Calculated properties

| Formula | Symmetry | Theory | Result |
|---|---|---|---|
| La2AuAl6Ge4 | R-3m | r2SCAN | mean Bader charge (La) 1.47 e; mean Bader charge (Au) -4.04 e; mean Bader charge (Al) 1.77 e; mean Bader charge (Ge) -2.37 e |
| IrInGa intermetallic | Pnma | r2SCAN | mean Bader charge (Ir) -1.29 e; mean Bader charge (In) 0.73 e; mean Bader charge (Ga) 0.56 e |
| indium selenide (In5Se8) | F-43m | r2SCAN+rVV10 | mean Bader charge (In) 1.22 e; mean Bader charge (Se) -0.76 e |
| YMg4Ru intermetallic | Cmmm | r2SCAN | mean Bader charge (Y) 1.48 e; mean Bader charge (Mg) 0.58 e; mean Bader charge (Ru) -3.79 e |